First-principles data

Formula & Method & Minimum distance across the interface d$_{min}$ [Å] & Interface dipole potential [eV] \\
\hline
ZrB$_{2}$ (10-11) [P6/mmm]/TaRuSb (110) [F-43m] & r²SCAN+rVV10 & 2.29 & -0.224 \\